Computed values

hcp Pt in P63/mmc was studied in LDA, where its unit cell volume (2 atoms) equals 29.79 Å³.
Within rev-vdW-DF2, Eu2ZnSe3 in I4/mmm is found to have a conventional cell volume of 312.0 Å³ and a number of atoms in the cell of 12.
LaP5 in P21/m was studied in MACE-MPA-0+D3(BJ) (machine-learned potential) (remark: doubtful: it relaxed to a cell whose proportions differ from the given one's by over 8%), where its conventional cell volume equals 229.5 Å³ and its number of atoms in the cell equals 12.
Sr$_2$CuZnO$_4$ (strontium copper zinc oxide) in P4/mmm was studied in r²SCAN, where its volume of the conventional unit cell equals 126.8 Å³, its number of atoms in the cell equals 8 and its volume per atom equals 15.85 Å³.
perovskite TiFeO$_3$ in Pnma was studied in r2SCAN+U, where its volume of the unit cell equals 201.8 Å³ and its number of formula units Z equals 4.
Within HSEsol, AlNaSiO$_4$ in I$\bar{4}$ is found to have a volume of the unit cell of 184.8 Å³ and a number of atoms in the cell of 14.
half-Heusler HfCoSb in F-43m was studied in LDA, where its unit cell volume equals 209.8 Å³ and its number of atoms in the cell equals 12.
PdCu3N in Pm-3m was studied in PBEsol, where its unit cell volume equals 55.73 Å³, its number of atoms in the cell equals 5 and its volume per atom equals 11.15 Å³.
SnZnPAs in I2$_1$2$_1$2$_1$ was studied in PBEsol, where its cell volume V (16 atoms) equals 377.5 Å³.
Cd$_2$SSe in P3m1 was studied in Stillinger-Weber (force field), where its cell volume V equals 104.9 Å³ and its number of formula units Z equals 1.
Within HISS, the V-Cr compound VCr$_7$ in I4/mmm is found to have a cell volume (Z = 2) of 178.7 Å³.
RbO3F in R3m was studied in revPBE+D3(BJ), where its unit cell volume (hexagonal axes) equals 309.5 Å³, its number of atoms in the cell equals 15 and its volume per atom equals 20.63 Å³.
Within r²SCAN, Ca$_3$LaGe$_8$ (calcium lanthanum germanide) in P$\bar{4}$m2 is found to have a cell volume V of 284.3 Å³ and a number of atoms in the cell of 12.
Within rVV10, PbGeSe$_2$ in P4mm is found to have a cell volume V (4 atoms) of 110.3 Å³ and a volume per atom of 27.59 Å³.
CuTe (copper telluride) in P4/nmm was studied in r2SCAN+rVV10, where its cell volume V (4 atoms) equals 90.64 Å³ and its volume per atom equals 22.66 Å³.
Y$_4$SbAs$_3$ in Pm$\bar{3}$m was studied in r²SCAN, where its cell volume V equals 208.4 Å³ and its number of formula units Z equals 1.
Ba$_3$HfSn$_2$O$_9$ (barium hafnium tin oxide) in P4/mmm was studied in r²SCAN, where its unit cell volume equals 213.6 Å³ and its number of atoms in the cell equals 15.
Within r²SCAN, K$_2$AcReO$_6$ (potassium actinium rhenium oxide) in Fm$\bar{3}$m is found to have a unit-cell volume of 652.0 Å³ and a number of atoms in the cell of 40.
Within HSE06, Hf$_3$TiAl$_2$C$_2$ (hafnium titanium aluminum carbide) in P3m1 is found to have a volume of the conventional unit cell of 127.3 Å³ and a number of formula units Z of 1.
Within PBE, BeO in Fm-3m is found to have a volume of the conventional unit cell of 48.48 Å³ and a number of formula units Z of 4.
zinc-blende AlAs in F-43m was studied in PET-OMat-S (machine-learned potential), where its unit cell volume (Z = 4) equals 188.4 Å³.
the Ta-V-Fe compound Ta$_2$VFe in P4/mmm was studied in PET-OMat-S (machine-learned potential), where its volume of the conventional unit cell (4 atoms) equals 60.09 Å³ and its volume per atom equals 15.02 Å³.
Within r2SCAN+rVV10, CoZnSb6 in C2/m is found to have a volume of the unit cell (Z = 4) of 812.5 Å³.
Within PBEsol, the Pt-Ni-Cu-Al compound Pt$_3$Ni$_2$CuAl$_6$ in Cmmm is found to have a volume of the conventional unit cell of 319.1 Å³ and a number of formula units Z of 2.